Simulation summary

SOGGA predicts that Ga1 Mo1 Ni1 (space group Imma) has a conventional cell volume (12 atoms) of 152.6 Å³. rev-vdW-DF2 predicts that Bi1 Sc1 Se1 Te2 (space group R-3m) has a unit cell volume (hexagonal axes) of 902.0 Å³ and a number of atoms in the cell of 30. DFT (r2SCAN) predicts that B1 Ba1 O4 Y1 (space group Amm2) has a unit-cell volume (84 atoms) of 1222 Å³. DFT-PBE predicts that ordered In0.5Al1.5O3 (space group R-3) has a cell volume (hexagonal axes) of 586.7 Å³ and a number of atoms in the cell of 60. r²SCAN+U predicts that Ca3 Cr1 O5 (space group P4/nmm) has a unit-cell volume of 260.3 Å³ and a number of atoms in the cell of 18. DFT-PBEsol gives Cu3VSe4 (space group I-42m) a unit-cell volume (Z = 2) of 325.2 Å³. DFT-PBEsol predicts that ordered In0.375Al0.625 (space group P2/m) (remark: doubtful: the cells may differ in a second way, such as a distortion that only some of them made, so their differences needn't come from the stated change) has a volume of the unit cell (8 atoms) of 159.5 Å³. r²SCAN+rVV10 predicts that Cl2 H6 N2 Ni1 (space group Imm2) has a unit cell volume (Z = 2) of 261.6 Å³. HSE06+D3 predicts that Hg2InGa2AlS8 (space group C2) has a volume of the unit cell of 633.1 Å³, a number of atoms in the cell of 28 and a volume per atom of 22.61 Å³. r²SCAN+U+rVV10 predicts that Fe1 Nb2 O7 (space group P-1) has a unit-cell volume (Z = 8) of 927.2 Å³ and a volume per atom of 11.59 Å³. DFT-PBE gives Al2 As5 In4 P1 (space group Cm) a cell volume V (24 atoms) of 648.9 Å³. DFT (r2SCAN) gives Al1 Li1 S2 (space group P212121) a unit cell volume of 327.2 Å³, a number of atoms in the cell of 16 and a volume per atom of 20.45 Å³. PW91 gives cubic GeTe (space group Fm-3m) a unit-cell volume (8 atoms) of 217.5 Å³ and a volume per atom of 27.19 Å³. DFT (r2SCAN) gives Au2 Cd1 Ti1 (space group Fm-3m) a unit cell volume of 282.2 Å³ and a number of atoms in the cell of 16. DFT (r2SCAN) gives wurtzite GaP a cell volume of 81.03 Å³, a number of atoms in the cell of 4 and a volume per atom of 20.26 Å³. DFT-PBE gives chalcopyrite-type ZnSiP2 a volume of the unit cell (Z = 4) of 309.4 Å³ and a volume per atom of 19.34 Å³. DFT (LDA) gives Ta3Sn (space group Pm-3n) a cell volume V of 141.6 Å³ and a number of formula units Z of 2. HSEsol gives Pt2 Zn1 Zr1 (space group Fm-3m) a unit cell volume (16 atoms) of 258.7 Å³. hybrid DFT (HSE06) predicts that BaSr2Ca3Si2Cl4 (space group C2) has a cell volume V (24 atoms) of 731.5 Å³. r²SCAN+rVV10 predicts that TlSnI3 (space group Pnma) has a unit-cell volume of 780.6 Å³ and a number of formula units Z of 4. DFT (r2SCAN) predicts that Al3 Cr1 (space group I4/mmm) has a unit cell volume (Z = 2) of 117.6 Å³. DFT-PBEsol gives TiMoSi (space group P3m1) a unit cell volume (Z = 1) of 46.62 Å³. DFT-PBEsol predicts that In2 Ni2 Sr1 (space group I4/mmm) has a unit cell volume (10 atoms) of 202.7 Å³. DFT-PBE predicts that As3 Mn4 Na1 (space group P4/mmm) has a cell volume (Z = 1) of 144.1 Å³ and a volume per atom of 18.01 Å³. PET-OMat-S (machine-learned potential) predicts that Cd3 Mg1 Se1 Te3 (space group R3m) has a unit cell volume (hexagonal axes, 24 atoms) of 815.3 Å³ and a volume per atom of 33.97 Å³. DFT (LDA) predicts that Ga1 N6 Sc5 (space group P-3m1) has a unit-cell volume of 126.7 Å³ and a number of atoms in the cell of 12. DFT-PBEsol gives Al2 Nb1 Sb2 Sc1 (space group Pm) a unit cell volume (Z = 1) of 115.8 Å³. DFT-PBEsol predicts that Au4 Cu3 Pt1 (space group Pmmm) has a unit cell volume (8 atoms) of 118.0 Å³ and a volume per atom of 14.75 Å³. r²SCAN+rVV10 predicts that C1 O2 Ti2 (space group P-3m1) has a volume of the unit cell (Z = 1) of 53.90 Å³. DFT (LDA) gives As1 Ga4 N3 (space group P3m1) a unit cell volume of 108.2 Å³ and a number of atoms in the cell of 8. DFT (r2SCAN) predicts that La1 O2 Tl1 (space group R-3m) has a conventional cell volume (hexagonal axes) of 231.5 Å³ and a number of formula units Z of 3. r²SCAN+rVV10 predicts that Mo2 S5 Se3 Sn2 (space group Cm) has a cell volume V of 546.8 Å³ and a number of atoms in the cell of 24.